We ran r2SCAN+U on LiV₂O₅ in Pmn2₁ and found that its bulk over shear modulus is 2.03, its longitudinal sound speed is 5.56 km/s, its transverse sound speed is 3.03 km/s, its mean sound speed is 3.38 km/s, its Debye temperature is 442 K and its minimum lattice thermal conductivity is 1.2 W/(m K).
When the MgCuAs (101) surface in P4/nmm (Mg-terminated, with Cu beneath, from the bulk band edges) is calculated with HSE, the surface ionization energy is 2.9 eV.
When C₁₄H₂₆CdN₂O₁₄S₂ in P1̄ is calculated with r2SCAN+rVV10 shifted to the HSE06 gap, the onset of direct absorption at 1 per μm is 3.61 eV, the calculated onset above band gap is 0.22 eV, the onset of direct absorption at 10 per μm is 3.61 eV, the direct absorption at 589 nm is 0.00 per μm and the efficiency of an ideal solar cell 0.5 μm thick by direct absorption is 0.8 %.
We ran r²SCAN on Mg₅Ag₃In in P6₃/mcm and found that its unscreened plasma energy of free electrons is 6.08 eV, its least unscreened plasma energy over polarisations is 5.94 eV, its lowest plasmon is 10.05 eV, its plasmonic quality −ε1/ε2 at 633 nm is 1.6, its sunlight absorbed by an opaque piece is 17 % and its daylight through a 10 nm film is 21 %.
We ran r²SCAN on Rh2GaAl in P4/mmm and found that its mean interband ε2 from 800 to 2500 nm is 19.
We ran r²SCAN on Hf3ZrN2 in P-3m1 and found that its volume is 16 Å³/atom.
We ran r2SCAN with HSE06 band edges on a substitutional F impurity at the O site (F_O) in LaRhO₃ in Pnma (Wyckoff position 8d at (0.2, 0.55, 0.7), chemical potential limit that minimizes the defect formation energy) (remark: further charges may be stable) and found that its formation energy with Fermi level in mid gap is 1.22 eV.
We ran r²SCAN on Mg₂Te₃O₈ in C2/c and found that its lattice thermal conductivity along a at 300 K by the Boltzmann equation in r2SCAN is 3.38 W/(m K), its lattice thermal conductivity along b at 300 K by the Boltzmann equation in r2SCAN is 2.79 W/(m K), its lattice thermal conductivity along c at 300 K by the Boltzmann equation in r2SCAN is 3.65 W/(m K), its free path beyond which half of the heat is carried at 300 K by the Boltzmann equation in r2SCAN is 30.2 nm, its mean lattice thermal conductivity with one isotope of each element at 300 K by the Boltzmann equation in r2SCAN is 3.25 W/(m K) and its share of the heat-carrying phonons' scattering that is by four-phonon collisions at 300 K by the Boltzmann equation in r2SCAN is 6.8 %.
We ran r²SCAN on Hf substituting for Zr (site 2 of 2) in Lu4Zr3O12 in P-1 (1 in 6) (remark: doubtful) and found that its substitution energy is -0.2 eV.
We ran r2SCAN + spin-orbit coupling on Ba8Bi4O17 in P1 (remark: The undoped crystal's own electrons and holes change the coefficient by 10 μV/K or more up to 10¹⁸ per cm³ at 900 K, and the second set's often at heavier doping and lower temperature too. Those values hang on the gap, and on giving electrons and holes the same relaxation time. r2SCAN usually makes a gap too narrow. HSE06 gives these bands a gap of 1.60 eV) and found that its undoped conductivity over relaxation time (600 K) is 0.00013 ×10¹⁸ per Ω m s and its undoped conductivity over relaxation time (900 K) is 0.0072 ×10¹⁸ per Ω m s.
When interstitial Cu in Pb5O4(SO4) in P21/c (in the growth that favours it most) is calculated with r2SCAN with HSE06 band edges, the formation energy with Fermi level at valence band top (charge +2) is -1.17 eV, the formation energy with Fermi level at valence band top (charge +1) is -0.36 eV and the formation energy with Fermi level at valence band top (charge -1) is 5.38 eV.
We ran r²SCAN on Pd₂CuZn₉ in P1̄ and found that its field gradient Vzz (Pd) is -3.58 ×10²¹ V/m², its field gradient's asymmetry (Pd) is 0.57, its quadrupole coupling size (Pd) is 57.2 MHz, its highest NQR line (Pd) is 16.2 MHz, its field gradient Vzz (Cu) is -3.77 ×10²¹ V/m² and its field gradient's asymmetry (Cu) is 0.19.